DFT results

| Crystal | Symmetry | Case | observed | Theory | Result |
|---|---|---|---|---|---|
| Cu5V2O10 | P21/c | - | density 4.96 g/cm³ (stoiberite, calculated from X-ray cell) | r²SCAN+U | theoretical density 4.84 g/cm³; formation energy ΔE_cp relative to the most competing phases 15 meV/atom |
| InOBr | Pmmn | n-type carriers | - | HSE06 + spin-orbit coupling | 600 K Seebeck coefficient when doped to 1e+18 carriers per cubic centimeter -422 μV/K; 600 K Seebeck coefficient when doped to 1e+19 carriers per cubic centimeter -230 μV/K; 600 K Seebeck coefficient when doped to 1e+20 carriers per cubic centimeter -80 μV/K |